MnBr₂·2H₂O [Immm] | r²SCAN+rVV10 | volume of the conventional unit cell: 249.8 Å³ | number of formula units Z: 2
carbon dioxide (CO₂) [Pa3̄] | DFT-r2SCAN | volume of the conventional unit cell (Z = 4): 173.6 Å³
K₄SeTe [R3̄m] | r²SCAN+D3(BJ) | volume of the conventional unit cell (hexagonal axes, 18 atoms): 721.7 Å³
Ge₃Ni₄Sn₅ [P4̄3m] | DFT (LDA) | volume of the conventional unit cell: 211.0 Å³ | number of formula units Z: 1
Si2SnGe [Pmm2] | DFT-r2SCAN | volume of the conventional unit cell: 96.30 Å³ | number of formula units Z: 1
V(CO3)2 [C2/c] | r²SCAN+U | volume of the conventional unit cell (36 atoms): 445.0 Å³
Al₄La₃ [Immm] | DFT-r2SCAN | volume of the conventional unit cell (14 atoms): 394.7 Å³
zircon-type ZrSiO₄ | DFT-PBE | volume of the conventional unit cell (Z = 4): 268.6 Å³
HfO₈Sn₃ [Cmmm] | SevenNet-l3i5 (machine-learned potential) | volume of the conventional unit cell (24 atoms): 304.0 Å³
CuHLa [P4/mmm] | DFT-r2SCAN | volume of the conventional unit cell: 49.83 Å³ | number of formula units Z: 1 | volume per atom: 16.61 Å³
As₂Ru₃TeZr₃ [P6̄2m] | DFT-r2SCAN | volume of the conventional unit cell: 155.2 Å³ | number of atoms in the cell: 9
BCaPt₂Rh [P4/mmm] | DFT-r2SCAN | volume of the conventional unit cell (Z = 1): 75.65 Å³
B-Ta2O5 [C2/c] | DFT-HSE06 | volume of the conventional unit cell (28 atoms): 336.3 Å³ | volume per atom: 12.01 Å³
As₃GaIn₅PSb₂ [P1] | PET-MAD-S 1.6 (machine-learned potential) | volume of the conventional unit cell: 347.3 Å³ | number of atoms in the cell: 12 | volume per atom: 28.94 Å³
HfO₈TiZr₂ [Imm2] | DFT-PBEsol | volume of the conventional unit cell: 288.7 Å³ | number of atoms in the cell: 24 | volume per atom: 12.03 Å³
Co₄Ga₃Mo [P4/mmm] | OFR2 | volume of the conventional unit cell (8 atoms): 93.00 Å³ | volume per atom: 11.63 Å³
F₇FrGd₂ [Cmmm] | DFT-r2SCAN | volume of the conventional unit cell: 378.0 Å³ | number of atoms in the cell: 20
KLaTi2O6 [P4/mmm] | r²SCAN+U | volume of the conventional unit cell: 119.6 Å³ | number of formula units Z: 1
MgS₂Zn [P4̄m2] | PET-OMAD-S+D3(BJ) (machine-learned potential) | volume of the conventional unit cell: 80.99 Å³ | number of atoms in the cell: 4
AuInNi [F4̄3m] | DFT-PBEsol | volume of the conventional unit cell (Z = 4): 212.8 Å³
Cd₃STe₂ [P31m] | Stillinger-Weber (force field) | volume of the conventional unit cell (12 atoms): 368.0 Å³
chromium(VI) oxide (CrO₃) [Ama2] | DFT-r2SCAN | volume of the conventional unit cell: 235.5 Å³ | number of formula units Z: 4
BiGaHfNi₂Ti [Fdd2] | DFT-PBEsol | volume of the conventional unit cell (48 atoms): 825.5 Å³ | volume per atom: 17.20 Å³
Mg₂O₃V [Immm] | DFT-HSE06 | volume of the conventional unit cell: 114.0 Å³ | number of atoms in the cell: 12 | volume per atom: 9.500 Å³
Hf₄N [Pm3̄m] | MS-PBEl | volume of the conventional unit cell: 89.59 Å³ | number of atoms in the cell: 5
AuPt₃ [P4/mmm] | EAM (force field) | volume of the conventional unit cell: 64.83 Å³ | number of formula units Z: 1
Al₃Ga₂N₅ [Imm2] | DFT-r2SCAN | volume of the conventional unit cell (20 atoms): 216.1 Å³ | volume per atom: 10.81 Å³
rock-salt lanthanum monosulphide | PET-OMAD-S (machine-learned potential) | volume of the conventional unit cell: 197.6 Å³ | number of formula units Z: 4 | volume per atom: 24.69 Å³
zinc metal (Zn) [Fm3̄m] | DFT-r2SCAN | volume of the conventional unit cell: 57.12 Å³ | number of atoms in the cell: 4
As₂SiZr₆ [P6̄2m] | DFT-r2SCAN | volume of the conventional unit cell: 178.7 Å³ | number of atoms in the cell: 9
Al₁₆Cu₁₆GeS₁₅Te₁₆ [P1] | B3LYP | volume of the conventional unit cell: 1552 Å³ | number of formula units Z: 1
AuMn2VO4 [Pmmm] | DFT (LDA) | volume of the conventional unit cell (Z = 1): 86.48 Å³